First-principles data

Formula, Symmetry, Functional, Result
GeMgO2, Pm, PBE, conventional cell volume 245.1 Å³; number of formula units Z 4
Nb36O96Sr5Zn, C2, r2SCAN, volume of the conventional unit cell (Z = 2) 3560 Å³
double perovskite NdO6SbSr2, -, r2SCAN, conventional cell volume (Z = 2) 296.0 Å³
AlHf2NbO8, I-4m2, r2SCAN, unit cell volume 287.6 Å³; number of formula units Z 2